Calculated properties

Q: What does HSE06 give for trigonal Ba4O9Ta2 (P321, trigonal)?
A: The calculated bandgap is 5.68 eV.

Task: estimate the HSE06 result for tetragonal AgAlGa4Se8 (P-42m, tetragonal).
Answer: calculated bandgap 1.47 eV